Formula  Space group  Method  Result
C₁₅H₁₂N₂O  P2₁, monoclinic  r²SCAN+rVV10  zz component of the O electric-field-gradient tensor in its principal axis system -17.8 ×10²¹ V/m²; O-site field-gradient asymmetry parameter 0.25; abs(CQ) for O 11.0 MHz; highest-frequency O NQR line 3.26 MHz
MgAl₂O₄  Cmcm, orthorhombic  r²SCAN  zz component of the Mg electric-field-gradient tensor in its principal axis system 2.14 ×10²¹ V/m²; Mg-site field-gradient asymmetry parameter 0.25; abs(CQ) for Mg 10.3 MHz; highest-frequency Mg NQR line 3.05 MHz; zz component of the Al electric-field-gradient tensor in its principal axis system -1.89 ×10²¹ V/m²; Al-site field-gradient asymmetry parameter 0.35
AgIr₂O₆  P-31m, trigonal  r²SCAN  zz component of the Ag electric-field-gradient tensor in its principal axis system 4.00 ×10²¹ V/m²; zz component of the O electric-field-gradient tensor in its principal axis system -7.44 ×10²¹ V/m²; O-site field-gradient asymmetry parameter 0.16; abs(CQ) for O 4.61 MHz; highest-frequency O NQR line 1.37 MHz
Rh₂FeSb  I4/mmm, tetragonal  r²SCAN  zz component of the Rh electric-field-gradient tensor in its principal axis system 3.28 ×10²¹ V/m²; Rh-site field-gradient asymmetry parameter 0.00; zz component of the Fe electric-field-gradient tensor in its principal axis system 4.33 ×10²¹ V/m²; Fe-site field-gradient asymmetry parameter 0.00; zz component of the Sb electric-field-gradient tensor in its principal axis system -2.82 ×10²¹ V/m²; Sb-site field-gradient asymmetry parameter 0.00
Sc₅Si₂Te₂  Cmce, orthorhombic  r²SCAN  zz component of the Si electric-field-gradient tensor in its principal axis system 2.57 ×10²¹ V/m²; Si-site field-gradient asymmetry parameter 0.18; zz component of the Te electric-field-gradient tensor in its principal axis system 3.56 ×10²¹ V/m²; Te-site field-gradient asymmetry parameter 0.95
MgWF₆  R-3, rhombohedral  r²SCAN+U  zz component of the F electric-field-gradient tensor in its principal axis system 10.0 ×10²¹ V/m²; F-site field-gradient asymmetry parameter 0.22
Hf2ZrSe6  C2/m  r²SCAN+rVV10  zz component of the Hf electric-field-gradient tensor in its principal axis system -5.09 ×10²¹ V/m²; Hf-site field-gradient asymmetry parameter 0.05; abs(CQ) for Hf 415 MHz; highest-frequency Hf NQR line 88.9 MHz; zz component of the Zr electric-field-gradient tensor in its principal axis system -2.04 ×10²¹ V/m²; Zr-site field-gradient asymmetry parameter 0.05
La₃Ag₂Al₄  C2/m, monoclinic  r²SCAN  zz component of the Ag electric-field-gradient tensor in its principal axis system 16.9 ×10²¹ V/m²; Ag-site field-gradient asymmetry parameter 0.09
TlAg₂MoBr₈  P-1, triclinic  r²SCAN+U+rVV10  zz component of the Tl electric-field-gradient tensor in its principal axis system -20.3 ×10²¹ V/m²; Tl-site field-gradient asymmetry parameter 0.54; zz component of the Ag electric-field-gradient tensor in its principal axis system 3.20 ×10²¹ V/m²; Ag-site field-gradient asymmetry parameter 0.34; zz component of the Mo electric-field-gradient tensor in its principal axis system -5.22 ×10²¹ V/m²; Mo-site field-gradient asymmetry parameter 0.14
BaPuV2O8  C2/m  r²SCAN+U  zz component of the Ba electric-field-gradient tensor in its principal axis system -14.7 ×10²¹ V/m²; Ba-site field-gradient asymmetry parameter 0.25; abs(CQ) for Ba 84.0 MHz; highest-frequency Ba NQR line 42.4 MHz; zz component of the V electric-field-gradient tensor in its principal axis system 2.51 ×10²¹ V/m²; V-site field-gradient asymmetry parameter 0.78
Ag₅Au₄In  C2/m, monoclinic  r²SCAN  zz component of the In electric-field-gradient tensor in its principal axis system -1.96 ×10²¹ V/m²; In-site field-gradient asymmetry parameter 0.14; abs(CQ) for In 36.5 MHz; highest-frequency In NQR line 6.08 MHz
Na₂MgTeS₄  Imma, orthorhombic  r²SCAN  zz component of the Mg electric-field-gradient tensor in its principal axis system 0.57 ×10²¹ V/m²; Mg-site field-gradient asymmetry parameter 0.67; abs(CQ) for Mg 2.73 MHz; highest-frequency Mg NQR line 0.762 MHz; zz component of the Te electric-field-gradient tensor in its principal axis system -11.5 ×10²¹ V/m²; Te-site field-gradient asymmetry parameter 0.11
Ta₂Se₃S  P-6m2, hexagonal  r²SCAN+rVV10  zz component of the S electric-field-gradient tensor in its principal axis system -4.36 ×10²¹ V/m²; S-site field-gradient asymmetry parameter 0.00; abs(CQ) for S 7.31 MHz; highest-frequency S NQR line 3.65 MHz
BaAg2Te2Se6  P-1  r²SCAN+rVV10  zz component of the Te electric-field-gradient tensor in its principal axis system -8.76 ×10²¹ V/m²; Te-site field-gradient asymmetry parameter 0.11
Sc3Co8In  P3m1  r²SCAN  zz component of the In electric-field-gradient tensor in its principal axis system 1.56 ×10²¹ V/m²; In-site field-gradient asymmetry parameter 0.00; abs(CQ) for In 29.1 MHz; highest-frequency In NQR line 4.84 MHz
Sc₂Ni₁₇C₃  R-3m, rhombohedral  r²SCAN  zz component of the Sc electric-field-gradient tensor in its principal axis system 2.74 ×10²¹ V/m²; Sc-site field-gradient asymmetry parameter 0.00; abs(CQ) for Sc 14.6 MHz; highest-frequency Sc NQR line 3.12 MHz; zz component of the C electric-field-gradient tensor in its principal axis system 2.05 ×10²¹ V/m²; C-site field-gradient asymmetry parameter 0.10
Rb2AgInBr6  P21/c  r²SCAN+rVV10  zz component of the Rb electric-field-gradient tensor in its principal axis system 1.59 ×10²¹ V/m²; Rb-site field-gradient asymmetry parameter 0.44; abs(CQ) for Rb 5.14 MHz; highest-frequency Rb NQR line 2.65 MHz; zz component of the Ag electric-field-gradient tensor in its principal axis system 1.13 ×10²¹ V/m²; Ag-site field-gradient asymmetry parameter 0.91
La3Pt4Cu2  C2/m  r²SCAN  zz component of the Cu electric-field-gradient tensor in its principal axis system 7.42 ×10²¹ V/m²; Cu-site field-gradient asymmetry parameter 0.05; abs(CQ) for Cu 39.5 MHz; highest-frequency Cu NQR line 19.7 MHz
FrCdCl₃  Pm-3m, cubic  r²SCAN+rVV10  zz component of the Fr electric-field-gradient tensor in its principal axis system 0.00 ×10²¹ V/m²; zz component of the Cd electric-field-gradient tensor in its principal axis system 0.00 ×10²¹ V/m²; zz component of the Cl electric-field-gradient tensor in its principal axis system 12.9 ×10²¹ V/m²; Cl-site field-gradient asymmetry parameter 0.00; abs(CQ) for Cl 25.4 MHz; highest-frequency Cl NQR line 12.7 MHz
SrCo₂Al₉  I4₁/amd, tetragonal  r²SCAN  zz component of the Sr electric-field-gradient tensor in its principal axis system -2.64 ×10²¹ V/m²; Sr-site field-gradient asymmetry parameter 0.00; abs(CQ) for Sr 19.5 MHz; highest-frequency Sr NQR line 3.24 MHz; zz component of the Co electric-field-gradient tensor in its principal axis system 1.19 ×10²¹ V/m²; Co-site field-gradient asymmetry parameter 0.24
HfCuZn  Immm  r²SCAN  zz component of the Hf electric-field-gradient tensor in its principal axis system -10.5 ×10²¹ V/m²; Hf-site field-gradient asymmetry parameter 0.02; abs(CQ) for Hf 852 MHz; highest-frequency Hf NQR line 183 MHz; zz component of the Cu electric-field-gradient tensor in its principal axis system 5.68 ×10²¹ V/m²; Cu-site field-gradient asymmetry parameter 0.10
Bi4MnS7  C2/m  r²SCAN  zz component of the Mn electric-field-gradient tensor in its principal axis system -5.58 ×10²¹ V/m²; Mn-site field-gradient asymmetry parameter 0.13; abs(CQ) for Mn 44.6 MHz; highest-frequency Mn NQR line 13.3 MHz
Zr₄AuC₂S  P-6m2, hexagonal  r²SCAN  zz component of the C electric-field-gradient tensor in its principal axis system 0.22 ×10²¹ V/m²; C-site field-gradient asymmetry parameter 0.00; zz component of the S electric-field-gradient tensor in its principal axis system 2.61 ×10²¹ V/m²; S-site field-gradient asymmetry parameter 0.00; abs(CQ) for S 4.37 MHz; highest-frequency S NQR line 2.19 MHz
AgCuF₄  P2₁/c, monoclinic  r²SCAN+U  zz component of the Ag electric-field-gradient tensor in its principal axis system -14.4 ×10²¹ V/m²; Ag-site field-gradient asymmetry parameter 0.24; zz component of the Cu electric-field-gradient tensor in its principal axis system -22.7 ×10²¹ V/m²; Cu-site field-gradient asymmetry parameter 0.07; abs(CQ) for Cu 121 MHz; highest-frequency Cu NQR line 60.4 MHz